barium platinum oxide (BaPtO3) [Cmcm] by DFT (PBEsol) -> unit cell volume 268.8 Å³, number of formula units Z 4
AsP$_{14}$S$_2$ [Pc] by r2SCAN+rVV10 -> unit cell volume (68 atoms) 1459 Å³, volume per atom 21.45 Å³
Ta3Pb [Pm-3n] by PET-OMAD-S (machine-learned potential) -> unit cell volume 149.2 Å³, number of formula units Z 2
Ru$_2$AcSi$_2$ [I4/mmm] by r2SCAN meta-GGA -> unit cell volume (Z = 2) 190.0 Å³
IrAg$_2$BaF$_8$ [P2/m] by SevenNet-l3i5 (machine-learned potential) -> unit cell volume (Z = 1) 202.2 Å³
Nb$_3$HfSi$_4$ [Pmmn] by PET-OMAD-S (machine-learned potential) -> unit cell volume 255.2 Å³, number of formula units Z 2
SiGe [P-6m2] by DFT-LDA -> unit cell volume 82.36 Å³, number of atoms in the cell 4, volume per atom 20.59 Å³
SnBa$_2$CsS$_4$Cl [P2$_1$/c] by r2SCAN+rVV10 -> unit cell volume 1104 Å³, number of atoms in the cell 36